Computed values

With r2SCAN meta-GGA, we obtain for tetragonal Sn4AlCu3La2 (#115) a formation energy per atom of -0.49 eV atom⁻¹.
Calculations on half-Heusler PbNiHf with r2SCAN meta-GGA yield a shear modulus G of 74 GPa and an elastic modulus of 186 GPa.
Calculations on tetragonal Ti5Si3 (#140) with r2SCAN meta-GGA yield an rms thermal displacement of Ti atoms parallel to c at 298 K of 0.067 angstrom, a u_rms of Ti perpendicular to c at 298 K of 0.066 angstrom, an rms thermal displacement of Si atoms parallel to c at 298 K of 0.074 angstrom and a u_rms of Si perpendicular to c at 298 K of 0.064 angstrom.
Calculations on rhombohedral ZrCaO3 (#167) with r2SCAN meta-GGA yield a formation energy per atom of -3.56 eV atom⁻¹. When ZrCaO3 (Pnma) is measured, the formation enthalpy is -1765.2 kJ/mol (298 K).
With r2SCAN meta-GGA, we obtain for orthorhombic In2BaSi2 (#63) a volume-specific absorption cross-section σ_abs/V of a small sphere in H₂O (400–700 nm) of 8.9 μm²/μm³ and a volume-specific absorption cross-section σ_abs/V of a small sphere in H₂O (700–1350 nm) of 3.0 μm²/μm³.
Calculations on rhombohedral HfAl2MgO6 (#146) (at the lattice parameters of MgGa2HfO6) with MACE-MPA-0 (machine-learned potential) yield a lowest optical-branch frequency at the BZ center (negative for an imaginary mode) of 153.6 1/cm.
With r2SCAN meta-GGA, we obtain for tetragonal Al3V5 (#139) a ⟨ε2^inter⟩ (800–2500 nm) of 40.
Calculations on orthorhombic Co4YGe (#65) with r2SCAN meta-GGA yield a net magnetization of 0.00 μ_B/atom.
Calculations on Mn3HgTe4 (P1) with r2SCAN meta-GGA yield a net magnetization of 0.00 μ_B/atom.
With r2SCAN+rVV10, we obtain for rhombohedral BiSm3Na4Se8 (#166) a conduction-band density-of-states effective mass of 1.1 mₑ, a conduction band effective density of states Nc at 300 K of 2.8e+19 per cm³, an energy separation between the two lowest conduction bands of 0.00 eV, a mh* of 1.1 mₑ, a hole DOS mass mdh of 3.8 mₑ and an effective DOS Nv (T = 300 K) of 1.9e+20 per cm³.
With r2SCAN meta-GGA, we obtain for hexagonal Al3IrSc3Ge2 (#189) a bulk modulus B0 of 115 GPa.
Calculations on trigonal Ag3I2Cl (#156) with r2SCAN+rVV10 shifted to the HSE06 gap yield an ordinary index no at 589 nm (E ⊥ c) of 2.24 and a refractive index nc at 589 nm of 2.22.
With r2SCAN+rVV10, we obtain for rhombohedral U3NaCs3S8 (#166) a volume of 30.7 Å3/atom.
With r2SCAN+rVV10, we obtain for tetragonal AlAg3Te4 (#121) a product of resistivity and electron mean free path along the least favourable axis of 25.4 ×10⁻¹⁶ Ω m².
With r2SCAN meta-GGA, we obtain for MgZrCoRh (F-43m) a bulk modulus B0 of 131 GPa.
With r2SCAN meta-GGA, we obtain for orthorhombic Rh3U2Si5 (#72) a density of states at the Fermi level of 0.62 per eV per atom.
With r2SCAN meta-GGA, we obtain for tetragonal NaRbPo (#129) a volume of 40.0 Å3/atom.
With r2SCAN meta-GGA, we obtain for tetragonal CuHfSiP (#129) a formation energy per atom of -0.71 eV atom⁻¹.
With DFT (PBEsol), we obtain for Pb4S3Te (C2/m) (+1.5% uniaxial strain along [100], other dimensions held) (remark: doubtful) a hole eff. mass (directional harmonic avg.) of 0.126 mₑ.
With HSE06+SOC, we obtain for electrons in monoclinic Be2Sr3O5 (#14) a max. power factor/τ (T = 300 K) of 2.8 ×10¹⁰ W/(m K² s), a max. power factor/τ (T = 600 K) of 7.9 ×10¹⁰ W/(m K² s) and a max. power factor/τ (T = 900 K) of 15 ×10¹⁰ W/(m K² s).
With HSE06+SOC, we obtain for holes in orthorhombic BeSiN2 a Seebeck coefficient at 300 K and a carrier concentration of 1e+18 cm⁻³ of 617 uV/K, a Seebeck coefficient at 300 K and a carrier concentration of 1e+19 cm⁻³ of 421 uV/K, a Seebeck coefficient at 300 K and a carrier concentration of 1e+20 cm⁻³ of 242 uV/K and a Seebeck coefficient at 300 K and a carrier concentration of 1e+21 cm⁻³ of 103 uV/K.
Calculations on monoclinic V3CsO8 (#11) (T = 300 K) with r2SCAN meta-GGA yield a phononic part of the thermal conductivity of 1.7 W/mK, an isotope-pure lattice thermal conductivity (LTC) of 1.7 W/mK, a lattice thermal conductivity κL for 100 nm grains of 1.4 W/mK, a thermal diffusivity due to phonons of 0.80 mm²/s, a CV/V of 2.06 MJ/(m³ K) and a heat-capacity-weighted anharmonic linewidth-to-frequency ratio in percent of 2.6.
Calculations on a monoclinic BiBa2SbO6(010) slab (#12) (12.0 Å thin film) with HSE06 hybrid DFT yield a surface ionization energy of 5.61 eV.
With HSE06 hybrid DFT, we obtain for Fe on Si's site in BaSi4O9 (P-6c2) (site 2c at 1/3 2/3 0) a (+/0) donor level above the valence band of 0.63 eV, a (+/0) donor level below the conduction band of 5.56 eV, a (0/−) acceptor level above the valence band of 1.39 eV, a (0/−) acceptor level below the conduction band of 4.80 eV, a (−/2−) double acceptor level above the valence band of 5.29 eV and a (−/2−) double acceptor level below the conduction band of 0.89 eV.